{"compound": "VScRbBr₆", "space_group": "P3̄1c", "method": "r²SCAN+U+rVV10", "electric field gradient V_zz at Br [×10²¹ V/m²]": -13.2, "bromine electric field gradient (EFG) asymmetry parameter": 0.25, "magnitude of e²qQ/h at the Br site [MHz]": 98.8, "highest Br NQR frequency [MHz]": 49.9}
{"compound": "NaB₆C₆N₁₂H₃₀I", "space_group": "R3̄", "method": "r²SCAN+rVV10", "electric field gradient V_zz at Na [×10²¹ V/m²]": -0.029, "sodium electric field gradient (EFG) asymmetry parameter": 0.00, "magnitude of e²qQ/h at the Na site [MHz]": 0.073, "highest Na NQR frequency [MHz]": 0.037, "electric field gradient V_zz at B [×10²¹ V/m²]": 1.40, "boron electric field gradient (EFG) asymmetry parameter": 0.96}
{"compound": "HoSmNCl₃", "space_group": "C2/m", "method": "r²SCAN+rVV10", "electric field gradient V_zz at N [×10²¹ V/m²]": 1.77, "nitrogen electric field gradient (EFG) asymmetry parameter": 0.23, "magnitude of e²qQ/h at the N site [MHz]": 0.875, "highest N NQR frequency [MHz]": 0.706}
{"compound": "Pt2NbGa", "space_group": "P63/mmc", "method": "DFT (r2SCAN)", "electric field gradient V_zz at Nb [×10²¹ V/m²]": -11.1, "niobium electric field gradient (EFG) asymmetry parameter": 0.00, "magnitude of e²qQ/h at the Nb site [MHz]": 85.8, "highest Nb NQR frequency [MHz]": 14.3, "electric field gradient V_zz at Ga [×10²¹ V/m²]": 11.8, "gallium electric field gradient (EFG) asymmetry parameter": 0.00}
{"compound": "EuWF6", "space_group": "C2/m", "method": "r²SCAN+U", "electric field gradient V_zz at W [×10²¹ V/m²]": -17.2, "tungsten electric field gradient (EFG) asymmetry parameter": 0.12}
{"compound": "Co4Rh5", "space_group": "I4/mmm", "method": "DFT (r2SCAN)", "electric field gradient V_zz at Co [×10²¹ V/m²]": 0.44, "cobalt electric field gradient (EFG) asymmetry parameter": 0.51, "magnitude of e²qQ/h at the Co site [MHz]": 4.43, "highest Co NQR frequency [MHz]": 0.924}
{"compound": "FeMgP", "space_group": "Pnma", "method": "DFT (r2SCAN)", "electric field gradient V_zz at Mg [×10²¹ V/m²]": -0.93, "magnesium electric field gradient (EFG) asymmetry parameter": 0.37, "magnitude of e²qQ/h at the Mg site [MHz]": 4.47, "highest Mg NQR frequency [MHz]": 1.31, "electric field gradient V_zz at Fe [×10²¹ V/m²]": -1.59, "iron electric field gradient (EFG) asymmetry parameter": 0.33}
{"compound": "Ga₅Ag₃La₂", "space_group": "Ibam", "method": "DFT (r2SCAN)", "electric field gradient V_zz at La [×10²¹ V/m²]": 4.17, "lanthanum electric field gradient (EFG) asymmetry parameter": 0.04, "magnitude of e²qQ/h at the La site [MHz]": 20.8, "highest La NQR frequency [MHz]": 4.45}